PdHf3S6 (R-3) was studied in r²SCAN, where its unit cell volume (hexagonal axes) equals 617.7 Å³ and its number of atoms in the cell equals 30. Within WC, W4VN5 (P-6m2, no. 187) is found to have a unit cell volume (Z = 1) of 98.07 Å³.